Computed values

| Formula | Space group | System | Functional | Density of states within about 0.2 eV of the Fermi energy [states/eV per atom] |
|---|---|---|---|---|
| AgCu5 | R32 | on the lattice of RhCu5 | LDA | 0.320 |